Calculated properties

- RbKAuAs (space group Ama2): r²SCAN+D4 unit cell volume (Z = 4) 493.3 Å³, volume per atom 30.83 Å³
- GaAl3As4 (space group P-4m2): DFT-LDA unit cell volume 178.4 Å³, number of atoms in the cell 8
- rhombohedral KSc$_{2}$Hf$_{3}$B$_{8}$O$_{2}$ (space group #166): r2SCAN meta-GGA unit cell volume (hexagonal axes) 519.8 Å³, number of formula units Z 3
- CrV3Se3S (space group P1): r2SCAN meta-GGA unit cell volume 143.1 Å³, number of atoms in the cell 8
- trigonal TiTaN$_{2}$ (space group #164): AM05 unit cell volume 40.44 Å³, number of atoms in the cell 4, volume per atom 10.11 Å³
- monoclinic LaIn$_{2}$BiSe$_{4}$ (space group #10): HSE06 hybrid DFT unit cell volume (8 atoms) 245.2 Å³
- Mg2Si (space group Fm-3m): r2SCAN meta-GGA volume of the unit cell (Z = 4) 254.5 Å³
- trigonal Rb$_{6}$In$_{23}$Sb$_{17}$ (space group #143): r²SCAN+rVV10 unit-cell volume 1632 Å³, number of formula units Z 1, volume per atom 35.47 Å³
- tetragonal Li$_{5}$OI$_{3}$ (space group #83): DFT (PBE) cell volume (Z = 1) 188.2 Å³
- cubic Cr$_{3}$Si (space group #223): PBE+D3 unit-cell volume 89.20 Å³, number of atoms in the cell 8
- tetragonal SrTi$_{2}$Pt$_{2}$ (space group #139): r2SCAN meta-GGA volume of the conventional unit cell 209.2 Å³, number of atoms in the cell 10, volume per atom 20.92 Å³
- Mg3V2O8 (space group P4332): r²SCAN+U conventional cell volume (Z = 4) 573.6 Å³
- NaSc₆Bi₃ (space group P4mm, tetragonal): r²SCAN+rVV10 cell volume V (10 atoms) 243.1 Å³
- monoclinic Fr$_{2}$AgAuS$_{2}$ (space group #12): DFT (PBEsol) (remark: doubtful: two programs disagree under PBEsol) unit-cell volume 412.8 Å³, number of atoms in the cell 12
- delafossite CuGaO$_{2}$: r2SCAN meta-GGA unit cell volume (hexagonal axes, Z = 3) 131.3 Å³
- rhombohedral Ca$_{4}$Sn$_{3}$Te$_{7}$ (space group #166): r²SCAN+rVV10 cell volume (hexagonal axes) 1355 Å³, number of atoms in the cell 42